Calculated properties

We ran DFT-r2SCAN on WRh₂ (Cmcm, no. 63) and found that its cell volume V (12 atoms) is 171.9 Å³ and its volume per atom is 14.32 Å³.

We ran DFT-r2SCAN on Ti₄MoCo₃ (P4/mmm, no. 123) and found that its cell volume V (8 atoms) is 109.0 Å³.